formula & symmetry & theory & unit-cell volume [Å³] & number of formula units Z \\
\hline
Cd$_7$HgSe$_6$Te$_2$ & Amm2 & Stillinger-Weber (force field) & 935.0 & 2 \\